## OsPBi in No. 31
PET-MAD-S 1.6 (machine-learned potential) results
cell volume V (6 atoms): 116.0 Å³
volume per atom: 19.33 Å³

## RhLu in No. 221
r2SCAN meta-GGA results
unit cell volume (2 atoms): 37.02 Å³
volume per atom: 18.51 Å³

## CS2 in Pbcn
r2SCAN+D3(BJ) results
unit cell volume: 316.2 Å³
number of formula units Z: 4

## AlZnAsTe in No. 160
DFT-LDA results
unit-cell volume (hexagonal axes, Z = 3): 296.3 Å³

## Ag4AuPd3Sc4 in No. 44
GGA-PBEsol results
volume of the conventional unit cell: 416.5 Å³
number of formula units Z: 2

## LaCo3B2 in P6/mmm
r2SCAN meta-GGA results
volume of the conventional unit cell (Z = 1): 68.04 Å³

## Au2SrGe2 in No. 139
r2SCAN+rVV10 results
cell volume V (Z = 2): 210.9 Å³

## ZnHgTe2 in No. 186
GGA-PBE results
volume of the conventional unit cell: 264.9 Å³
number of atoms in the cell: 8

## ZnMg3O4 in No. 123
PBE+D3(BJ) results
volume of the unit cell: 77.14 Å³
number of formula units Z: 1

## Al2CuNi in No. 10
GGA-PBEsol results
volume of the unit cell: 50.65 Å³
number of atoms in the cell: 4
volume per atom: 12.66 Å³

## L12 Pt3Ni in No. 221
r2SCAN meta-GGA results
conventional cell volume: 57.17 Å³
number of formula units Z: 1
volume per atom: 14.29 Å³

## strontium pyrotantalate in No. 63
r2SCAN meta-GGA results
unit cell volume (44 atoms): 616.4 Å³

## InAsSSe2 in No. 156
r2SCAN+rVV10 results
cell volume V (Z = 1): 116.8 Å³

## Hg2CsF7 in No. 65
r2SCAN+rVV10 results
unit cell volume: 357.2 Å³
number of formula units Z: 2

## ZnMg5O6 in No. 12
PET-MAD-S 1.6 (machine-learned potential) results
unit cell volume (Z = 2): 224.3 Å³

## A15 niobium
TM results
unit-cell volume: 146.2 Å³
number of atoms in the cell: 8
volume per atom: 18.27 Å³

## GaNiMgSr in No. 160
r2SCAN-L results
cell volume (hexagonal axes, 12 atoms): 277.2 Å³
volume per atom: 23.10 Å³

## Ga12RhSc4 in No. 229
r2SCAN meta-GGA results
unit-cell volume: 574.3 Å³
number of formula units Z: 2

## Tl8RhLa2 in No. 123
r2SCAN meta-GGA results
unit cell volume (11 atoms): 296.8 Å³

## uranium borocarbide in No. 63
r2SCAN meta-GGA results
unit-cell volume: 145.8 Å³
number of formula units Z: 4

## Tl2S in P-3m1
PET-MAD-S 1.6 (machine-learned potential) results
cell volume: 93.07 Å³
number of formula units Z: 1

## calcium pyroantimonate in No. 2
PET-OMat-S (machine-learned potential) results
unit cell volume: 341.5 Å³
number of formula units Z: 2

## AlGa4Sb5 in No. 119
r2SCAN meta-GGA results
volume of the conventional unit cell: 579.3 Å³
number of formula units Z: 2
volume per atom: 28.97 Å³

## Zn2SnCdTe4 in No. 82
PBEsol+D3(BJ) results
volume of the unit cell (16 atoms): 530.4 Å³